Simulation summary

When PuTa3O10 (Fddd) is calculated with r2SCAN shifted to the HSE06 gap, the long-wavelength index of refraction is 2.01, the ion-clamped dielectric constant is 4.03, the optical constant n at 589 nm is 2.04, the optical anisotropy Δn in the long-wavelength limit is 0.132, the birefringence Δn at 589 nm is 0.139 and the Abbe number Vd is 41.
We ran r2SCAN+rVV10 shifted to the HSE06 gap on C25H32N2O7 (P1) and found that its long-wavelength index of refraction is 1.64, its ion-clamped dielectric constant is 2.67, its optical constant n at 589 nm is 1.66, its optical anisotropy Δn in the long-wavelength limit is 0.080, its birefringence Δn at 589 nm is 0.087 and its Abbe number Vd is 40.
When Rb2CuVSe4 (Fddd) is calculated with r2SCAN+rVV10 shifted to the HSE06 gap, the long-wavelength index of refraction is 2.41, the ion-clamped dielectric constant is 5.80, the optical constant n at 589 nm is 2.89, the optical anisotropy Δn in the long-wavelength limit is 0.275, the birefringence Δn at 589 nm is 0.505 and the energy at which direct absorption first reaches 1 per micrometre is 2.23 eV.
When Na2BaMnCl8 (P2/m) is calculated with r2SCAN+U+rVV10 shifted to the HSE06 gap, the long-wavelength index of refraction is 2.02, the ion-clamped dielectric constant is 4.08, the optical constant n at 589 nm is 2.38, the optical anisotropy Δn in the long-wavelength limit is 0.096, the birefringence Δn at 589 nm is 0.202 and the energy at which direct absorption first reaches 1 per micrometre is 1.65 eV.
When Li2NbF6 (P-31m) is calculated with r2SCAN shifted to the HSE06 gap, the long-wavelength index of refraction is 1.55, the ion-clamped dielectric constant is 2.39, the optical constant n at 589 nm is 1.57, the optical anisotropy Δn in the long-wavelength limit is 0.016, the birefringence Δn at 589 nm is 0.028 and the energy at which direct absorption first reaches 1 per micrometre is 2.37 eV.
When RbNbO3 (P-1) is calculated with r2SCAN shifted to the HSE06 gap, the long-wavelength index of refraction is 1.86, the ion-clamped dielectric constant is 3.47, the optical constant n at 589 nm is 1.90, the optical anisotropy Δn in the long-wavelength limit is 0.051, the birefringence Δn at 589 nm is 0.054 and the Abbe number Vd is 33.
When Na3EuTi2Nb2O12 (P1) is calculated with r2SCAN shifted to the HSE06 gap, the long-wavelength index of refraction is 2.09, the ion-clamped dielectric constant is 4.36, the optical constant n at 589 nm is 2.15, the optical anisotropy Δn in the long-wavelength limit is 0.069, the birefringence Δn at 589 nm is 0.078 and the Abbe number Vd is 23.
When BaAl2H8 (R-3m) is calculated with r2SCAN shifted to the HSE06 gap, the long-wavelength index of refraction is 1.80, the ion-clamped dielectric constant is 3.23, the optical constant n at 589 nm is 1.84, the optical anisotropy Δn in the long-wavelength limit is 0.010, the birefringence Δn at 589 nm is 0.010 and the Abbe number Vd is 25.
When C26H10F8 (P-1) is calculated with r2SCAN+rVV10 shifted to the HSE06 gap, the long-wavelength index of refraction is 1.94, the ion-clamped dielectric constant is 3.77, the optical constant n at 589 nm is 2.09, the optical anisotropy Δn in the long-wavelength limit is 0.753, the birefringence Δn at 589 nm is 0.988 and the Abbe number Vd is 6.8.
We ran r2SCAN shifted to the HSE06 gap on wurtzite-derived ZnSiN2 and found that its long-wavelength index of refraction is 2.10, its ion-clamped dielectric constant is 4.42, its optical constant n at 589 nm is 2.14, its optical anisotropy Δn in the long-wavelength limit is 0.031, its birefringence Δn at 589 nm is 0.034 and its Abbe number Vd is 43. When ZnSiN2 (Pna21) is measured, the refractive index is 2.179 (film, at 676.4 nm, in the basal plane, TE min guided mode, assumed to be n_x).
When BaBeO2 (P3_121) is calculated with r2SCAN shifted to the HSE06 gap, the long-wavelength index of refraction is 1.84, the ion-clamped dielectric constant is 3.39, the optical constant n at 589 nm is 1.86, the optical anisotropy Δn in the long-wavelength limit is 0.027, the birefringence Δn at 589 nm is 0.029 and the Abbe number Vd is 51.